Compound & Space group & Functional & Result \\
\hline
rock-salt zinc oxide & - & PBE+U & unit cell volume 81.52 Å³; number of atoms in the cell 8 \\
trigonal Nb$_3$TeBr$_7$ & P3m1 & rev-vdW-DF2 & unit cell volume (Z = 1) 297.1 Å³ \\
tetragonal ordered Ta$_{0.5}$Nb$_{0.5}$Pd & P4mm & vdW-DF3-opt1 & unit cell volume 65.14 Å³; number of atoms in the cell 4 \\
orthorhombic W$_2$PbP & Cmm2 & r2SCAN+rVV10 & unit cell volume (Z = 2) 139.0 Å³ \\
α-quartz germanium dioxide & P3$_1$21 & rigid-ion Morse (force field) & unit cell volume (9 atoms) 149.6 Å³ \\
trigonal Mg$_2$YLu$_2$In & P3m1 & DFT-LDA & unit cell volume (6 atoms) 143.4 Å³; volume per atom 23.89 Å³ \\
tetragonal PdNi$_2$Al$_3$ & P4/mmm & MACE-MPA-0 (machine-learned potential) & unit cell volume 76.69 Å³; number of formula units Z 1 \\
MgIn30MoO32 & P4mm & r2SCAN meta-GGA & unit cell volume 1164 Å³; number of atoms in the cell 64 \\
cubic HfAuLi$_2$ & F-43m & SevenNet-l3i5 (machine-learned potential) & unit cell volume 271.5 Å³; number of formula units Z 4 \\
orthorhombic KTlLa$_2$Th$_2$Ti$_2$O$_{12}$ & Pmma & r2SCAN meta-GGA & unit cell volume (Z = 2) 602.8 Å³ \\
rhombohedral aluminum oxyhydroxide & R3m & r2SCAN+rVV10 & unit cell volume (hexagonal axes) 93.60 Å³; number of atoms in the cell 12 \\
orthorhombic Hg$_2$TeS & Pna2$_1$ & r2SCAN+rVV10 & unit cell volume 477.6 Å³; number of formula units Z 4; volume per atom 29.85 Å³ \\
orthorhombic PbMg$_{40}$Zn$_7$N$_{32}$ & Imm2 & r2SCANh & unit cell volume (Z = 2) 1970 Å³ \\
monoclinic GaAl$_3$N$_4$ & Pm & PET-MAD-S 1.6 (machine-learned potential) & unit cell volume 85.28 Å³; number of formula units Z 1 \\
In6O & R-3m & MACE-MPA-0 (machine-learned potential) & unit cell volume (hexagonal axes, Z = 6) 1374 Å³ \\
SrTi2As2O & P4/mmm & r2SCAN meta-GGA & unit cell volume (Z = 1) 114.8 Å³ \\
orthorhombic ordered LaZnAl$_2$Si$_{0.5}$Ge$_{0.5}$ & Amm2 & vdW-DF2 & unit cell volume (20 atoms) 429.0 Å³ \\
hexagonal GdTmIn & P6$_3$/mmc & DFT (PBEsol) & unit cell volume (6 atoms) 164.3 Å³ \\
rhombohedral NaAgF$_6$ & R-3 & r2SCAN+SOC & unit cell volume (hexagonal axes, 24 atoms) 332.8 Å³ \\
tetragonal Nb$_3$Si & I-4 & r2SCAN meta-GGA & unit cell volume (Z = 8) 545.3 Å³ \\
monoclinic NaCeO(PO$_4$) & C2/c & r2SCAN meta-GGA & unit cell volume (Z = 4) 463.4 Å³; volume per atom 14.48 Å³ \\
orthorhombic KNa$_2$As & Pmmn & r2SCAN+rVV10 & unit cell volume 232.5 Å³; number of atoms in the cell 8 \\
triclinic Mg$_2$Cd$_2$AsSe$_2$I & P1 & HSE06 hybrid DFT & unit cell volume 239.9 Å³; number of formula units Z 1 \\
sodalite-type Li$_4$Ga$_3$Si$_3$O$_{12}$Cl & - & r2SCAN+rVV10 & unit cell volume 604.4 Å³; number of atoms in the cell 46 \\
monoclinic In$_2$Al$_2$SeS$_3$ & C2/m & PET-OMAD-S (machine-learned potential) & unit cell volume 827.8 Å³; number of formula units Z 4; volume per atom 25.87 Å³ \\
orthorhombic ScZr$_2$Se & Cmcm & r2SCAN meta-GGA & unit cell volume (Z = 4) 336.8 Å³ \\
tetragonal ZrCoGa$_5$ & P4/mmm & r2SCAN meta-GGA & unit cell volume (7 atoms) 111.0 Å³ \\
tetragonal GaAl$_2$PAs$_2$ & I-4m2 & PET-OMAD-S (machine-learned potential) & unit cell volume 263.8 Å³; number of formula units Z 2; volume per atom 21.98 Å³ \\
trigonal ordered Ta$_{0.5}$Nb$_{0.5}$N & P-3m1 & MACE-MPA-0 (machine-learned potential) & unit cell volume (4 atoms) 43.62 Å³ \\
hexagonal ScPd$_6$PbGe & P-6 & HISS & unit cell volume 147.8 Å³; number of atoms in the cell 9 \\
Ca3Mg & Pm-3m & r2SCAN+SOC & unit cell volume 147.5 Å³; number of atoms in the cell 4 \\
Cu2GaAlS4 & I-4 & SevenNet-0+D3(BJ) (machine-learned potential) & unit cell volume (16 atoms) 290.5 Å³ \\